Simulation summary

Formula	Symmetry	Functional	Result
O6Pb2TaTi	P4/mmm	LDA	cell volume V (Z = 1) 124.0 Å³; volume per atom 12.40 Å³
AuHfNbTi	P4mm	vdW-DF3-opt1	cell volume V 71.39 Å³; number of formula units Z 1
ErO6Pb2Sb	Fm-3m	mBEEF	cell volume V (Z = 4) 577.5 Å³
Nb4NiGe	I422	r2SCAN	cell volume V (12 atoms) 195.6 Å³